Calculated properties

We ran DFT (r2SCAN) on Ag₅Zn₆Al (#12) and found that its volume of the unit cell is 372.7 Å³, its number of atoms in the cell is 24 and its volume per atom is 15.53 Å³.

We ran DFT-PBEsol on Fe₂Ge₈As₃P₅ (#1) and found that its volume of the unit cell is 321.5 Å³, its number of atoms in the cell is 18 and its volume per atom is 17.86 Å³.

We ran DFT (r2SCAN) on BaZn(CN)4 (P2/c) and found that its volume of the unit cell is 400.4 Å³ and its number of atoms in the cell is 20.

We ran r²SCAN+rVV10 on PtHg₂ (#123) and found that its volume of the unit cell (Z = 1) is 65.76 Å³.

We ran PET-OMat-S+D3(BJ) (machine-learned potential) on InGa₃Se₄ (#156) and found that its volume of the unit cell is 204.8 Å³, its number of atoms in the cell is 8 and its volume per atom is 25.60 Å³.

We ran PET-MAD-S 1.6 (machine-learned potential) on ReMoO₆ (#11) and found that its volume of the unit cell is 214.6 Å³ and its number of formula units Z is 2.

We ran DFT-PBEsol on Fe₂RuIn₃ (#123) and found that its volume of the unit cell (6 atoms) is 94.44 Å³.

When NbW2VSi5 (Cm) is calculated with rev-vdW-DF2, the volume of the unit cell is 255.3 Å³ and the number of formula units Z is 2.

When Sc₃GeTe₂ (#70) is calculated with DFT (r2SCAN), the volume of the unit cell is 2311 Å³ and the number of atoms in the cell is 96.

We ran DFT (r2SCAN) on Sr₂MgH₆ (#164) and found that its volume of the unit cell (Z = 1) is 108.5 Å³.

When Cs₃LaCl₆ (#15) is calculated with r²SCAN+rVV10, the volume of the unit cell (80 atoms) is 2884 Å³.

We ran DFT (r2SCAN) on Ta₂W₃CrC₆ (#8) and found that its volume of the unit cell is 250.7 Å³ and its number of atoms in the cell is 24.